PbCrO3 (Pm-3m): calculated and measured properties

Curie-Weiss temperature
- calculated, r2SCAN meta-GGA: 315 K
- lab: -240 K